Calculated properties

Pt7Sn (space group #225) | DFT (r2SCAN) | reflectance (450 nm): 60 % | reflectance (550 nm): 67 % | reflectance (633 nm): 67 % | reflectance (650 nm): 67 %
Sr2Au6Zn3 (space group #167) | DFT (r2SCAN) | reflectance (450 nm): 62 % | reflectance (550 nm): 65 % | reflectance (633 nm): 61 % | reflectance (650 nm): 60 %
ZrIr6Ga5 (space group #65) | DFT (r2SCAN) | reflectance (450 nm): 46 % | reflectance (550 nm): 48 % | reflectance (633 nm): 51 % | reflectance (650 nm): 52 %
Pd6SnBi (space group P4/mmm) | DFT (r2SCAN) | reflectance (450 nm): 64 % | reflectance (550 nm): 66 % | reflectance (633 nm): 67 % | reflectance (650 nm): 67 %
Ba2Ag3ZnSb4 (space group #115) | r2SCAN+rVV10 | reflectance (450 nm): 50 % | reflectance (550 nm): 42 % | reflectance (633 nm): 40 % | reflectance (650 nm): 40 %
RuPt (space group #129) | DFT (r2SCAN) | reflectance (450 nm): 74 % | reflectance (550 nm): 78 % | reflectance (633 nm): 81 % | reflectance (650 nm): 81 %
MgPdAu2 (space group #119) | DFT (r2SCAN) | reflectance (450 nm): 51 % | reflectance (550 nm): 57 % | reflectance (633 nm): 64 % | reflectance (650 nm): 65 %
CaNiGa3Ge (space group #107) | DFT (r2SCAN) | reflectance (450 nm): 61 % | reflectance (550 nm): 65 % | reflectance (633 nm): 60 % | reflectance (650 nm): 59 %
La2Pd4Ge3Si (space group #115) | DFT (r2SCAN) | reflectance (450 nm): 42 % | reflectance (550 nm): 47 % | reflectance (633 nm): 53 % | reflectance (650 nm): 55 %
Co3Rh (space group P63/mmc) | DFT (r2SCAN) | reflectance (450 nm): 69 % | reflectance (550 nm): 70 % | reflectance (633 nm): 68 % | reflectance (650 nm): 68 %
LaTiRh (space group #129) | DFT (r2SCAN) | reflectance (450 nm): 51 % | reflectance (550 nm): 51 % | reflectance (633 nm): 47 % | reflectance (650 nm): 48 %
LiYPb2 (space group P4/mmm) | DFT (r2SCAN) | reflectance (450 nm): 54 % | reflectance (550 nm): 59 % | reflectance (633 nm): 66 % | reflectance (650 nm): 67 %
Ca2HfPt4Ge3 (space group #115) | DFT (r2SCAN) | reflectance (450 nm): 46 % | reflectance (550 nm): 45 % | reflectance (633 nm): 41 % | reflectance (650 nm): 41 %
Mg3NiIn3Ge2 (space group #189) | DFT (r2SCAN) | reflectance (450 nm): 59 % | reflectance (550 nm): 65 % | reflectance (633 nm): 66 % | reflectance (650 nm): 67 %
YPd2Au (space group #123) | DFT (r2SCAN) | reflectance (450 nm): 55 % | reflectance (550 nm): 52 % | reflectance (633 nm): 55 % | reflectance (650 nm): 57 %
Hf6ZnIn2 (space group #189) | DFT (r2SCAN) | reflectance (450 nm): 43 % | reflectance (550 nm): 56 % | reflectance (633 nm): 58 % | reflectance (650 nm): 58 %
SnSbAs (space group #156) | r2SCAN+rVV10 | reflectance (450 nm): 89 % | reflectance (550 nm): 90 % | reflectance (633 nm): 90 % | reflectance (650 nm): 90 %
SrIrIn (space group #62) | DFT (r2SCAN) | reflectance (450 nm): 57 % | reflectance (550 nm): 61 % | reflectance (633 nm): 58 % | reflectance (650 nm): 57 %
Ti2NbPd (space group #123) | DFT (r2SCAN) | reflectance (450 nm): 50 % | reflectance (550 nm): 62 % | reflectance (633 nm): 65 % | reflectance (650 nm): 64 %
Ta4AuAlC2 (space group #187) | DFT (r2SCAN) | reflectance (450 nm): 42 % | reflectance (550 nm): 52 % | reflectance (633 nm): 58 % | reflectance (650 nm): 57 %
MoMnCo2 (space group #123) | DFT (r2SCAN) | reflectance (450 nm): 60 % | reflectance (550 nm): 56 % | reflectance (633 nm): 54 % | reflectance (650 nm): 54 %
SrAu3Bi3 (space group P63/m) | r2SCAN+rVV10 | reflectance (450 nm): 57 % | reflectance (550 nm): 56 % | reflectance (633 nm): 59 % | reflectance (650 nm): 58 %
BaCaB12 (space group Fm-3m) | DFT (r2SCAN) | reflectance (450 nm): 32 % | reflectance (550 nm): 33 % | reflectance (633 nm): 30 % | reflectance (650 nm): 29 %